{"formula": "double perovskite TiMgLa2O6", "case": "v_Ti defect", "xc": "r2SCAN with HSE06 band edges", "remark": "further charges may be stable", "ZPL energy for electron capture by the -3 charge state [eV]": 3.28, "E_rel (e⁻ capture at q = -3) [eV]": 0.96, "mean phonon energy Eph for capture of an electron by the -3 charge state [meV]": 46, "lower-bound estimate of the Huang–Rhys parameter S for electron trapping in charge state -3": 20.9, "classical barrier height Eb for radiationless electron capture at defect charge -3 [eV]": 1.40, "luminescence band maximum for radiative capture of an electron by the defect with charge -3 [eV]": 2.32}
{"formula": "quartz-type BAsO4", "sg": "P3121", "case": "As_i defect", "xc": "r2SCAN with HSE06 band edges", "remark": "further charges may be stable", "0–0 transition energy for hole capture starting from charge state -1 [eV]": 3.40, "lattice relaxation energy for hole capture by the -1 charge state [eV]": 1.23, "mean phonon energy ħω for hole capture at q = -1 [meV]": 52, "lower limit on the Huang–Rhys factor for hole capture by a center of charge -1": 23.7, "classical activation energy for non-radiative capture of a hole by the defect with charge -1 [eV]": 0.96, "Eem (radiative h⁺ capture, initial charge -1) [eV]": 2.17}
{"formula": "HgZnS2", "sg": "Pmn21", "case": "S on Zn's site", "xc": "r2SCAN with HSE06 band edges", "ZPL energy for electron capture by the +1 charge state [eV]": 1.02, "E_rel (e⁻ capture at q = +1) [eV]": 0.48, "mean phonon energy Eph for capture of an electron by the +1 charge state [meV]": 22, "lower-bound estimate of the Huang–Rhys parameter S for electron trapping in charge state +1": 21.3, "classical barrier height Eb for radiationless electron capture at defect charge +1 [eV]": 0.15, "luminescence band maximum for radiative capture of an electron by the defect with charge +1 [eV]": 0.54}
{"formula": "perovskite TmLaO3", "case": "Mg_Tm defect", "xc": "r2SCAN with HSE06 band edges", "ZPL energy for electron capture by the 0 charge state [eV]": 5.60, "E_rel (e⁻ capture at q = 0) [eV]": 1.10, "mean phonon energy Eph for capture of an electron by the 0 charge state [meV]": 45, "lower-bound estimate of the Huang–Rhys parameter S for electron trapping in charge state 0": 24.6, "classical barrier height Eb for radiationless electron capture at defect charge 0 [eV]": 4.62, "luminescence band maximum for radiative capture of an electron by the defect with charge 0 [eV]": 4.51}
{"formula": "In(SeO3)(OH)", "sg": "P-1", "case": "Mg on In's site, site 2i at 0.31 0.69 0.49", "xc": "r2SCAN with HSE06 band edges", "remark": "further charges may be stable", "ZPL energy for electron capture by the 0 charge state [eV]": 3.47, "E_rel (e⁻ capture at q = 0) [eV]": 1.26, "mean phonon energy Eph for capture of an electron by the 0 charge state [meV]": 94, "classical barrier height Eb for radiationless electron capture at defect charge 0 [eV]": 0.96, "luminescence band maximum for radiative capture of an electron by the defect with charge 0 [eV]": 2.20, "emission FWHM at room temperature for electron capture in charge state 0 [eV]": 0.83}
{"formula": "Li5La5Si4N12", "sg": "P-4b2", "case": "Li on La's site, site 2d at 0 0.5 0.5", "xc": "r2SCAN with HSE06 band edges", "remark": "further charges may be stable", "ZPL energy for electron capture by the -1 charge state [eV]": 2.49, "mean phonon energy Eph for capture of an electron by the -1 charge state [meV]": 66, "luminescence band maximum for radiative capture of an electron by the defect with charge -1 [eV]": 1.87}
{"formula": "Sr6ScAl(BO3)6", "sg": "R-3", "case": "Li on Sr's site", "xc": "r2SCAN with HSE06 band edges", "remark": "further charges may be stable", "ZPL energy for electron capture by the 0 charge state [eV]": 5.28, "E_rel (e⁻ capture at q = 0) [eV]": 1.29, "mean phonon energy Eph for capture of an electron by the 0 charge state [meV]": 81, "lower-bound estimate of the Huang–Rhys parameter S for electron trapping in charge state 0": 15.8, "classical barrier height Eb for radiationless electron capture at defect charge 0 [eV]": 3.10, "luminescence band maximum for radiative capture of an electron by the defect with charge 0 [eV]": 3.99}
{"formula": "Mo2O11P2", "sg": "Pnma", "case": "v_O defect, multiplicity 4, Wyckoff letter c, fractional position 0.05, 0.25, 0.08", "xc": "r2SCAN with HSE06 band edges", "remark": "further charges may be stable", "ZPL energy for electron capture by the +2 charge state [eV]": 2.29, "E_rel (e⁻ capture at q = +2) [eV]": 0.63, "mean phonon energy Eph for capture of an electron by the +2 charge state [meV]": 106, "lower-bound estimate of the Huang–Rhys parameter S for electron trapping in charge state +2": 5.9, "luminescence band maximum for radiative capture of an electron by the defect with charge +2 [eV]": 1.66}